DFT results

Sc4O4I3Br (Cm)
functional: r2SCAN+D3(BJ)-ATM
unit-cell volume (24 atoms): 523.5 Å³

InGaSb2 (Cm)
functional: LDA
unit cell volume: 245.9 Å³
number of formula units Z: 2

trigonal Mo2Se3Te (P-3m1)
functional: LDA
conventional cell volume: 250.6 Å³
number of atoms in the cell: 12

monoclinic KHfO3 (C2/m)
functional: r2SCAN-L
conventional cell volume (Z = 4): 282.0 Å³
volume per atom: 14.10 Å³

monoclinic Hf3ZrO8 (P2/m)
functional: PBEsol
cell volume V: 150.5 Å³
number of formula units Z: 1
volume per atom: 12.54 Å³

monoclinic Cs2BaCu2H6 (C2/m)
functional: r²SCAN
volume of the conventional unit cell: 459.4 Å³
number of atoms in the cell: 22

cubic SrMgTl2 (Fm-3m)
functional: LDA
volume of the conventional unit cell: 418.7 Å³
number of atoms in the cell: 16
volume per atom: 26.17 Å³

rocksalt RbCl
functional: PBE
unit cell volume: 300.2 Å³
number of formula units Z: 4
volume per atom: 37.52 Å³

tetragonal TiTaNbSi3 (I4mm)
functional: PBE
unit cell volume: 203.0 Å³
number of formula units Z: 2

Ag2HgO4 (I41/a)
functional: PET-OMat-S+D3(BJ) (machine-learned potential)
unit-cell volume (28 atoms): 366.1 Å³

orthorhombic Zr2PtSi2Ge (Pmn2_1)
functional: PET-OMat-S (machine-learned potential)
unit cell volume: 202.9 Å³
number of formula units Z: 2
volume per atom: 16.91 Å³

hexagonal K6AsBi (P-6m2)
functional: PET-OMat-S (machine-learned potential)
volume of the conventional unit cell: 343.0 Å³
number of atoms in the cell: 8

tetragonal Pd8Si (I4/mmm)
functional: PET-MAD-S 1.6 (machine-learned potential)
cell volume V: 261.9 Å³
number of formula units Z: 2

hexagonal CrPt5 (P-62m)
functional: TM
remark: not the ground state
volume of the unit cell (6 atoms): 88.56 Å³

PbSnCdTe3 (Imm2)
functional: r²SCAN
unit cell volume (Z = 2): 381.8 Å³

rhombohedral MgNiO2 (R-3m)
functional: MACE-MPA-0 (machine-learned potential)
volume of the unit cell (hexagonal axes, 12 atoms): 116.3 Å³
volume per atom: 9.688 Å³

triclinic ScNbO3 (P-1)
functional: r²SCAN
unit cell volume: 714.0 Å³
number of atoms in the cell: 60
volume per atom: 11.90 Å³

orthorhombic Ba2CoCuN2 (Pmmm)
functional: PBEsol
volume of the conventional unit cell: 110.1 Å³
number of formula units Z: 1
volume per atom: 18.35 Å³

orthorhombic Ni5PtCu10 (Cmmm)
functional: EAM (force field)
volume of the conventional unit cell (Z = 2): 366.6 Å³

tetragonal TaIr3 (I4/mmm)
functional: r2SCAN+D3(BJ)
unit cell volume (16 atoms): 235.2 Å³
volume per atom: 14.70 Å³

baddeleyite-type NbNO (P2_1/c)
functional: r2SCAN+D3(BJ)-ATM
volume of the conventional unit cell (Z = 4): 127.9 Å³

colquiriite LiCaAlF6
functional: MS2
unit cell volume (18 atoms): 208.8 Å³

orthorhombic Ba2SI2 (Ibam)
functional: PBE
unit cell volume (20 atoms): 918.3 Å³
volume per atom: 45.92 Å³

cubic Ba2Rh (Fm-3m)
functional: PBEsol
conventional cell volume: 399.6 Å³
number of atoms in the cell: 12